First-principles data

r²SCAN predicts that rhombohedral YSc(BO₃)₂ (R3̄) has a rms displacement at 298 K (O, c) of 0.096 Å and a rms displacement at 298 K (O, perpendicular to c) of 0.079 Å.

r2SCAN+U+rVV10 gives Rb2MnBr4 (I4/mmm) a rms displacement at 298 K (Rb, c) of 0.147 Å, a rms displacement at 298 K (Rb, perpendicular to c) of 0.205 Å, a rms displacement at 298 K (Mn, c) of 0.141 Å, a rms displacement at 298 K (Mn, perpendicular to c) of 0.120 Å, a rms displacement at 298 K (Br, c) of 0.174 Å and a rms displacement at 298 K (Br, perpendicular to c) of 0.182 Å.

r²SCAN predicts that monoclinic Mg₄NF₅ (C2/m) has a rms displacement at 298 K (Mg, a) of 0.077 Å, a rms displacement at 298 K (Mg, b) of 0.079 Å, a rms displacement at 298 K (Mg, c) of 0.094 Å, a rms displacement at 298 K (N, a) of 0.072 Å, a rms displacement at 298 K (N, b) of 0.071 Å and a rms displacement at 298 K (N, c) of 0.082 Å.

r2SCAN+rVV10 gives SbAsP2 (Cm) a rms displacement at 298 K (P, a) of 0.128 Å, a rms displacement at 298 K (P, b) of 0.098 Å and a rms displacement at 298 K (P, c) of 0.131 Å.

r²SCAN predicts that La2MgPdO6 (R-3) has a rms displacement at 298 K (O, c) of 0.114 Å and a rms displacement at 298 K (O, perpendicular to c) of 0.092 Å.

r²SCAN gives tetragonal BaMg₄Si₃ (P4/mmm) a rms displacement at 298 K (Ba, c) of 0.099 Å, a rms displacement at 298 K (Ba, perpendicular to c) of 0.088 Å, a rms displacement at 298 K (Mg, c) of 0.094 Å, a rms displacement at 298 K (Mg, perpendicular to c) of 0.098 Å, a rms displacement at 298 K (Si, c) of 0.082 Å and a rms displacement at 298 K (Si, perpendicular to c) of 0.087 Å.

r²SCAN gives orthorhombic GdCuO₃ (Pnma) a rms displacement at 298 K (Gd, a) of 0.071 Å, a rms displacement at 298 K (Gd, b) of 0.064 Å, a rms displacement at 298 K (Gd, c) of 0.070 Å, a rms displacement at 298 K (Cu, a) of 0.083 Å, a rms displacement at 298 K (Cu, b) of 0.060 Å and a rms displacement at 298 K (Cu, c) of 0.064 Å.

r²SCAN predicts that orthorhombic CuSbF₇ (Imma) has a rms displacement at 298 K (Cu, a) of 0.084 Å, a rms displacement at 298 K (Cu, b) of 0.121 Å, a rms displacement at 298 K (Cu, c) of 0.142 Å, a rms displacement at 298 K (Sb, a) of 0.123 Å, a rms displacement at 298 K (Sb, b) of 0.136 Å and a rms displacement at 298 K (Sb, c) of 0.153 Å.